crystal; symmetry; method; states at the Fermi level [per eV per atom]
HoNi4Cd; F-43m; r²SCAN; 0.52
tetragonal Rh₄Ir₄Pt; I4/mmm, #139; r²SCAN; 1.15
YHfPt2; P21/m; r²SCAN; 0.42
tetragonal Ca₅Ag₂Sn; I4/mcm, #140; r²SCAN; 0.45
tetragonal Rh₂AgZn₉; P4/mmm, #123; r²SCAN; 0.29
CuTi3S6; R-3; r²SCAN; 0.39
Mo3OsBe8; P3m1; r²SCAN; 0.26
tetragonal Rh₄CuZn₃; I4/mmm, #139; r²SCAN; 0.95
trigonal Sr₂Cu₄AlSi; P3̄m1, #164; r²SCAN; 0.34
tetragonal Ti₃Rh₂; P4/mmm, #123; r²SCAN; 0.92
monoclinic Y₆PTe₃Se₂; C2/m, #12; r2SCAN+rVV10; 0.38
tetragonal TiCo₄Ge₆; I4̄2m, #121; r²SCAN; 0.49
tetragonal RhPdZn₂; P4/mmm, #123; r²SCAN; 0.21
RhPdZn6; Fmmm; r²SCAN; 0.31
Y2NiGa3; Cm; r²SCAN; 0.39
monoclinic BaInAl; C2/m, #12; r²SCAN; 0.13
tetragonal Co₅Zn₄; I4/mmm, #139; r²SCAN; 0.58
tetragonal Zr₂Ru₅InSi₂; P4/mbm, #127; r²SCAN; 0.38
tetragonal Ca₂Pd₄As₃P; P4̄m2, #115; r²SCAN; 0.42
monoclinic Nb₄NiRu₅; C2/m, #12; r²SCAN; 0.52
tetragonal La₂Pd₃AgGa₄; P4̄m2, #115; r²SCAN; 0.63
orthorhombic Mg₂Ag₇; Cmcm, #63; r²SCAN; 0.25
hexagonal LaPd₆Sb₄; P6̄m2, #187; r²SCAN; 0.35
tetragonal TaNi₂Zn; P4/mmm, #123; r²SCAN; 0.55
triclinic Ta₄Nb₅W₂; P1̄, #2; r²SCAN; 1.09
cubic FeRhPtCu; F4̄3m, #216; r²SCAN; 0.27
orthorhombic Mg₈Ir₂Sn; Immm, #71; r²SCAN; 0.31
orthorhombic TaRhB; Cmcm, #63; r²SCAN; 0.62
orthorhombic Ba₃Mg₂In; Cmmm, #65; r²SCAN; 0.75
rhombohedral Y₂RhIr₃; R3̄m, #166; r²SCAN; 0.52
orthorhombic zirconium diarsenide; Pnma, #62; r²SCAN; 0.12
monoclinic La₂SnGe; P2₁/m, #11; r²SCAN; 0.72